Calculations on PtP2O7 [No. 2] with r2SCAN meta-GGA yield a Froehlich coupling parameter of the electron polaron of 1.33, a polaronic binding energy of a conduction electron of 132 meV, a hole Fröhlich coupling constant of 1.94 and a binding energy E_pol of a hole polaron of 194 meV.
Calculations on the (010) surface of Cu2CdGeTeSe3 [Cm] with RPBE (remark: relaxed again to a volume 9% larger than its try's) yield a ΔE_H (RPBE) of 0.60 eV.